With MS-B86bl, we obtain for MoIr₅Si₄ [P4/mmm] a unit cell volume of 133.2 Å³ and a number of formula units Z of 1.
Calculations on La₂Rh₂Au [P2/m] with PET-OMat-S (machine-learned potential) yield a unit cell volume of 117.6 Å³ and a number of atoms in the cell of 5.
Calculations on cubic CdTe with MACE-MPA-0 (machine-learned potential) yield a unit cell volume of 294.5 Å³, a number of atoms in the cell of 8 and a volume per atom of 36.82 Å³.
With EAM (force field), we obtain for W₃Ni₂Al₄ [C222] a unit cell volume (Z = 2) of 288.4 Å³.
Calculations on In₂Ga₃AsN₆ [P3m1] with GFN1-xTB (tight binding) yield a unit cell volume of 177.6 Å³ and a number of atoms in the cell of 12.
With SevenNet-l3i5 (machine-learned potential), we obtain for W₄Mo [Fmmm] a unit cell volume of 322.7 Å³ and a number of formula units Z of 4.
Calculations on ScZrTaO₆ [P4₂nm] with SevenNet-l3i5 (machine-learned potential) yield a unit cell volume (Z = 2) of 225.7 Å³.
With DFT (PBEsol), we obtain for LaLuAl₂O₆ [I4̄2m] a unit cell volume (Z = 2) of 206.7 Å³.